First-principles data

| Formula | Method | Remark | Result |
|---|---|---|---|
| two-layer CaB2N2H10 | r2SCAN+rVV10 | this method failed a lab check: normal stiffness | interfacial normal stiffness 74.0 GPa/nm |
| two-layer graphene | r2SCAN+rVV10 | - | interfacial normal stiffness 107 GPa/nm; shear stiffness per unit area 12.6 GPa/nm; interlayer gap measured between outermost atom centers 3.38 Å |
| two-layer CaCl2(H2O)2 | r2SCAN+rVV10 | this method failed a lab check: normal stiffness | interfacial normal stiffness 94.7 GPa/nm |
| bilayer NbOsS4 | r2SCAN+rVV10 | - | interfacial normal stiffness 74.1 GPa/nm; shear stiffness per unit area 21.2 GPa/nm; interlayer gap measured between outermost atom centers 2.55 Å |
| two-layer Cu2As4S3Cl2 | r2SCAN+rVV10 | this method failed a lab check: normal stiffness | interfacial normal stiffness 63.6 GPa/nm |
| two-layer ThTe2 | r2SCAN+rVV10 | - | interfacial normal stiffness 38.4 GPa/nm; shear stiffness per unit area 8.9 GPa/nm; interlayer gap measured between outermost atom centers 3.331 Å |
| two-layer BaSb2F12 | r2SCAN+rVV10 | this method failed a lab check: normal stiffness | interfacial normal stiffness 55.6 GPa/nm |
| two-layer GaS | r2SCAN+rVV10 | - | interfacial normal stiffness 47.2 GPa/nm; shear stiffness per unit area 12.9 GPa/nm; interlayer gap measured between outermost atom centers 3.22 Å |